## HfPd (Cmcm)
r2SCAN results
unscreened plasma energy of free electrons: 3.61 eV
least unscreened plasma energy over polarisations: 3.45 eV
lowest plasmon: 12.86 eV
plasmonic quality −ε1/ε2 at 633 nm: 0.17
sunlight absorbed by an opaque piece: 42 %
daylight through a 10 nm film: 29 %

## LaPdCuGa (R3m, no. 160)
r2SCAN results
plasma frequency: 4.93 eV
rms Fermi velocity: 5.56 ×10⁵ m/s
resistivity times mean free path: 13.1 ×10⁻¹⁶ Ω m²
lowest plasma frequency: 2.78 eV
highest plasma frequency: 5.71 eV
resistivity times mean free path along best axis: 9.93 ×10⁻¹⁶ Ω m²

## rutile magnesium difluoride, (001)-plane biaxial strain: -2%
GW (G0W0@PBE) results
calculated smallest direct gap: 11.67 eV
experimental value: unstrained MgF2 (P42/mnm): band gap = 12.2 eV

## AsTeCl (P3m1)
r²SCAN+rVV10 results
mean phonon frequency (As): 139 cm-1
mean phonon frequency (Te): 109 cm-1
mean phonon frequency (Cl): 124 cm-1